DFT results

| compound | space group | theory | remark | result |
|---|---|---|---|---|
| Li5InO4 | C2/m | DFT-r2SCAN | - | net magnetic moment 0.00 μB/formula unit |
| SrFe2O6 | P-31m | PBEsol0 | not the ground state | magnetic moment 6.00 μB/formula unit |
| LiMgSb | P63mc | DFT-r2SCAN | - | total magnetic moment 0.00 μB/formula unit |
| BCPr2 | #12 | r2SCAN+rVV10 | 4f moments left out | magnetic moment per formula unit 0.00 μB |
| Co2Sc3Zn | #123 | DFT-r2SCAN | other calculations of this phase find no net moment | magnetic moment 0.65 μB/formula unit |
| CoFeMnSn | #216 | DFT-r2SCAN | another spin order may be lower | net magnetisation per formula unit 6.05 Bohr magnetons |
| InMg4 | #87 | DFT-r2SCAN | - | net magnetic moment 0.00 μB per formula unit |
| CuLa4O12Rh2Zn | #2 | DFT-r2SCAN | - | magnetic moment 3.0 μB/formula unit |
| CoMnSi2Zr | #119 | DFT-HSE06 | - | magnetic moment per formula unit 4.61 μB |
| B4Cr5 | #115 | DFT-r2SCAN | the magnetic order is undecided | total spin moment 0.7 μB per formula unit |
| BaO6Ta2 | #225 | DFT-r2SCAN | - | total spin moment 0.00 μB/formula unit |
| Cu2TiY | #123 | DFT-HSE06 | another spin order may be lower | net moment 1.46 μB/formula unit |